{"compound": "Zr9O10 (zirconium oxide)", "space_group": "C2, monoclinic", "method": "r²SCAN", "shear modulus [GPa]": 127, "Young's modulus [GPa]": 317}
{"compound": "NiRe2O8·4H2O", "space_group": "P-1", "lab value": "Ni(ReO4)2(H2O)4 (phase not stated): density 3.95 g/cm³", "method": "r2SCAN+U+rVV10", "shear modulus [GPa]": 12.7, "Young's modulus [GPa]": 32.1, "Poisson ratio": 0.27, "density [g/cm³]": 4.22, "hydrostatic bulk modulus [GPa]": 19.6, "universal anisotropy index": 2.0}